Computed values

Q: What does a learned potential, on a structure that the potential relaxed and DFT didn't give for Zr$_{3}$NiRu$_{2}$SnTe$_{2}$ in Pnma, no. 62?
A: The MLIP-relaxed volume (no DFT relaxation) is 19.91 Å^3/atom, the energy of formation ΔE$_{f}$ from a machine-learned interatomic potential at the geometry optimized with that potential rather than DFT is -0.685 eV/atom and the ΔE$_{MLIP}$ vs. competing phases (MLIP-relaxed, not DFT-relaxed) is 125 meV per atom.